Calculated properties

rutile-type chromium(IV) oxide by rVV10 -> net moment 0.7 μB/atom; vs experiment: saturation moment per atom 0.667 μB (tetragonal, low temperature)
InSbSe3 (Cmc21) by r2SCAN+SOC (remark: The undoped crystal's own electrons and holes change the coefficient by 10 μV/K or more up to 10¹⁸ per cm³ at 600 K and up to 10¹⁹ at 900 K, and the second set's often at heavier doping and lower temperature too. Those values, of which some even have their sign reversed, hang on the gap, and on giving electrons and holes the same relaxation time. r2SCAN usually makes a gap too narrow. HSE06 gives these bands a gap of 0.58 eV) -> undoped conductivity over relaxation time (300 K) 0.00056 ×10¹⁸ per Ω m s, undoped conductivity over relaxation time (600 K) 0.078 ×10¹⁸ per Ω m s, undoped conductivity over relaxation time (900 K) 0.56 ×10¹⁸ per Ω m s